DFT results

P-4m2 AlGaAs2(100) [zincblende (110)] on P42/mnm GeO2(110) by r2SCAN+rVV10 => work of interfacial separation 0.955 J/m², minimum atom–atom distance between film and substrate 1.81 Å, interface dipole barrier -1.30 eV